| Formula | Symmetry | Method | Intraband plasma frequency [eV] | Fermi velocity v_F (rms) [×10⁵ m/s] | ρ·λ [×10⁻¹⁶ Ω m²] | Minimum plasma energy ħω_p [eV] | Highest plasma frequency ω_p in any direction [eV] | ρ_0λ along the best axis [×10⁻¹⁶ Ω m²] |
|---|---|---|---|---|---|---|---|---|
| hexagonal SnAlZr6 | P-6m2 | DFT (r2SCAN) | 2.72 | 3.26 | 23.5 | 2.15 | 3.60 | 13.2 |